First-principles data

* Ag7Te3Se (space group Cm): Meep, on r2SCAN+rVV10 wire grid's extinction ratio at 365 nm 22.1 dB, wire grid's transmittance at 365 nm 69 %